{"compound": "NiPS₃", "space_group": "R3̄, no. 148", "method": "r2SCAN meta-GGA", "avg. spin mag. moment per Ni (own + induced) [Bohr magnetons]": 1.89}
{"compound": "KNi(CO₃)₂", "space_group": "R3̄, no. 148", "method": "r2SCAN meta-GGA", "avg. spin mag. moment per Ni (own + induced) [Bohr magnetons]": 1}